## CaO2 [I4/mmm]
r²SCAN+rVV10 results
volumetric mass density: 3.39 g/cm^3
energy relative to competing phases: 76 meV per atom
cohesive energy of the solid: 4.79 eV atom⁻¹
measured: density 3.23 g/cm³

## TlCsTe3 [Imm2]
r²SCAN+rVV10 results
volumetric mass density: 6.21 g/cm^3
cohesive energy of the solid: 2.67 eV atom⁻¹

## AuTlF4 [I4/mcm]
DFT-r2SCAN results
volumetric mass density: 7.16 g/cm^3
energy relative to competing phases: 41 meV per atom
cohesive energy of the solid: 3.06 eV atom⁻¹

## K4MgCr3O12 [P-3]
DFT-r2SCAN results
volumetric mass density: 2.67 g/cm^3
energy relative to competing phases: 11 meV per atom
cohesive energy of the solid: 4.66 eV atom⁻¹

## K6C2O8 [P1]
DFT-r2SCAN results
volumetric mass density: 2.40 g/cm^3
energy relative to competing phases: 28 meV per atom
cohesive energy of the solid: 4.39 eV atom⁻¹

## ZnMgSi [F-43m]
DFT-r2SCAN results
volumetric mass density: 3.70 g/cm^3
energy relative to competing phases: 134 meV per atom
cohesive energy of the solid: 2.62 eV atom⁻¹
total DOS at the Fermi energy: 0.14 per eV per atom

## Au2Zr [I4/mmm]
DFT-PBEsol results
volumetric mass density: 14.71 g/cm^3
total DOS at the Fermi energy: 0.56 per eV per atom

## Pt5TiSc2 [P4/mmm]
DFT-PBE results
volumetric mass density: 14.13 g/cm^3
energy relative to competing phases: 52 meV per atom
cohesive energy of the solid: 6.18 eV atom⁻¹
total DOS at the Fermi energy: 0.64 per eV per atom